DFT results

* Pm-3m TbHg(110) on P-4m2 InGaAs2(100) [zincblende (110)], fit 2: r²SCAN+rVV10 shortest distance across the interface 2.81 Å, interface dipole (ID) -0.534 eV
* BaTiSi₃O₉(0001) [P6̄c2] with a ZrSiO₄(100) [I4₁/amd] overlayer: r²SCAN+rVV10 shortest distance across the interface 1.63 Å, interface dipole (ID) -0.192 eV
* CdS(101̄0) [P6₃mc] with an AuSn(101̄1) [P6₃/mmc] overlayer: r²SCAN+rVV10 shortest distance across the interface 2.42 Å, interface dipole (ID) -0.62 eV
* SrZn₂P₂(101̄1) [P3̄m1] with a Hf(101̄0) [P6₃/mmc] overlayer: r²SCAN+rVV10 shortest distance across the interface 2.71 Å, interface dipole (ID) 1.21 eV
* P41212 Ti5Si4(001) on Fm-3m SrS(100): r²SCAN+rVV10 shortest distance across the interface 2.46 Å, interface dipole (ID) 1.52 eV
* P63/mmc NiAs(10-10) on P63mc AlN(11-20): r²SCAN+rVV10 shortest distance across the interface 1.95 Å, interface dipole (ID) 1.32 eV
* Ga₂AsP(100) [P4̄m2] [zincblende (110)] with a BaPd(010) [Cmcm] overlayer, fit 2: r²SCAN+rVV10 shortest distance across the interface 2.45 Å, interface dipole (ID) -2.31 eV
* Pm-3m NiAl(110) on Fm-3m YN(100): r²SCAN+rVV10 shortest distance across the interface 2.00 Å, interface dipole (ID) 2.16 eV